compound & symmetry & method & E$_{hull}$ [meV/atom] & cohesion energy [eV atom⁻¹] & total DOS at the Fermi energy [per eV per atom] & bare Sommerfeld coefficient [mJ/(mol K²)] & density [g/cc] & formation energy with SOC [eV atom⁻¹] \\
\hline
tetragonal TiSiSb & P4/nmm & r2SCAN & 51 & 4.44 & 0.42 & 3.00 & 6.10 & -0.478 \\